DFT results

r2SCAN gives cubic Pd-Tl compound PdTl [P2_13] a bulk elastic modulus of 91 GPa.